First-principles data

| Compound | Space group | System | Method | Remark | Result |
|---|---|---|---|---|---|
| Sc₄Ni₂CuGa | No. 166 | - | r2SCAN | - | formation enthalpy -0.46 eV atom⁻¹ |
| CsTlUCl₆ | No. 163 | - | r2SCAN+U shifted to the HSE06 gap | - | refractive index for 589 nm light polarised normal to the c axis 1.76; refractive index along the c axis at 589 nm 1.71 |
| NdCuAl | No. 189 | - | PBEsol | - | calculated E_gap 0.00 eV |
| Ca₈P₅Br | No. 82 | - | r2SCAN | - | volume per atom 24.2 Å³/atom |
| Y₂NS | No. 160 | - | r2SCAN | - | number of 4d electrons per yttrium atom in filled states 1.7; normalized first moment of the occupied Y 4d projected density of states about EF -3.29 eV; number of 2p electrons per nitrogen atom in filled states 4.1; normalized first moment of the occupied N 2p projected density of states about EF -3.61 eV; number of 3p electrons per sulfur atom in filled states 4.7; normalized first moment of the occupied S 3p projected density of states about EF -4.40 eV |
| Zr₆WPt | No. 139 | -1.6% uniaxial deformation along [110] | vdW-DF-cx | - | electronic DOS in a window of about ±0.2 eV centered on the Fermi energy 1.136 states/eV per atom |
| Ga2AlN3 | Imm2 | N on Al's site, in the growth that favours it most | r2SCAN with HSE06 band edges | - | formation energy (charge +2, Fermi level at VBM) 5.97 eV; formation energy (charge +1, Fermi level at VBM) 6.95 eV; formation energy (charge 0, Fermi level at VBM) 9.21 eV; formation energy (charge -1, Fermi level at VBM) 11.57 eV; formation energy (charge -2, Fermi level at VBM) 15.55 eV |
| C₁₀H₁₈N₂S₂ | No. 15 | - | r2SCAN+rVV10 | - | electron effective mass 2.60 m_e |
| Cu₃Mg(OH)₆Cl₂ | No. 164 | at T = 300 K | r2SCAN+rVV10 | - | frequency ω at which the normalized cumulative κL reaches 50% 59 cm⁻¹; frequency ω at which the normalized cumulative κL reaches 90% 143 cm⁻¹ |
| CaAu | No. 62 | - | r2SCAN | - | Fermi-level density of states 0.48 per eV per atom |
| Fm-3m Fe3Si(100) on Pmc21 AlInN2(100) [wurtzite (11-20)] | - | - | r2SCAN+rVV10 | this method failed a lab check: work of separation | work of separation 2.77 J/m2 |
| K3NO4 | Pnma | - | HSE06 | - | formation enthalpy -1.04 eV atom⁻¹ |
| La₂Mn₃Ge₅ | No. 72 | - | r2SCAN | - | avg. Bader vol. (La) 22.1 Å3; avg. Bader vol. (Mn) 14.1 Å3; avg. Bader vol. (Ge) 21.9 Å3 |
| NbRhPtCu | No. 119 | - | r2SCAN | - | Nb–Pt nearest-neighbor distance 2.71 Å; Nb–Rh nearest-neighbor distance 2.71 Å; Rh–Cu nearest-neighbor distance 2.71 Å |
| cubic diamond (carbon) | - | interstitial C (Cᵢ) | HSE06 | - | (1+/0) defect level above the top of the valence band 1.10 eV; (1+/0) defect level below the bottom of the conduction band 4.21 eV; (0/1-) defect level above the top of the valence band 4.23 eV; (0/1-) defect level below the bottom of the conduction band 1.08 eV; (1-/2-) defect level above the top of the valence band 5.27 eV; (1-/2-) defect level below the bottom of the conduction band 0.03 eV |
| CaTlSCl | - | sheet, two layers, turned 180°, Tl over S | HSE06 | - | calculated E_gap 1.45 eV |
| ScZrN₂ | No. 166 | - | r2SCAN | - | volume per atom 11.7 Å³/atom |
| Cu2ZnSiTeSe3 | P1 | - | HSE06 | - | magnetic moment per atom 0.00 μB per atom |
| CaLaON | No. 51 | - | r2SCAN | - | convex hull distance ΔE_hull 129 meV atom⁻¹; cohesive energy of the solid 5.66 eV atom⁻¹; mass per unit volume 4.53 g/cm3 |
| SrPdWO₆ | No. 149 | - | r2SCAN | - | ordinary index of refraction no (E ⊥ c) 2.472; refractive index for polarisation parallel to the c-axis 1.815 |
| NaSrLaF₆ | No. 143 | - | r2SCAN shifted to the HSE06 gap | - | refractive index for 589 nm light polarised normal to the c axis 1.50; refractive index along the c axis at 589 nm 1.51 |
| Al2CrO5 | C2/c | - | r2SCAN+U | - | single-axis rms displacement u_rms (Al, 0 K) 0.042 Å; single-axis rms displacement u_rms (Cr, 0 K) 0.035 Å; single-axis rms displacement u_rms (O, 0 K) 0.049 Å |
| CeAg3F8 | R-3m | - | HSE06 | - | calculated energy gap for one spin direction 2.80 eV |
| Sr₃GaAl | No. 59 | - | r2SCAN | - | Ga-site field-gradient asymmetry parameter 0.98; Al-site field-gradient asymmetry parameter 0.70 |